formula; symmetry; method; result
antiferroelectric NaCN; -; DFT (PBEsol); "cell volume 93.85 Å³; number of atoms in the cell 6"
SrMgIn2O5; #58; r2SCAN meta-GGA; "cell volume 913.0 Å³; number of formula units Z 8"
MgTi2O5; #59; WC; "cell volume 191.2 Å³; number of formula units Z 2; volume per atom 11.95 Å³"
CoIrPt2CuAl5; #6; SevenNet-0 (machine-learned potential); cell volume (10 atoms) 136.9 Å³
LaSc2InN; #123; r2SCAN+SOC; cell volume (5 atoms) 105.8 Å³
ordered TaW2.5Mo0.5; #55; r2SCAN meta-GGA; "cell volume 260.6 Å³; number of atoms in the cell 16"
ScPdAgZn; #44; PET-OMat-S (machine-learned potential); cell volume (Z = 2) 136.6 Å³
Sc3TiVSi5; #40; DFT (PBE); "cell volume 656.0 Å³; number of atoms in the cell 40; volume per atom 16.40 Å³"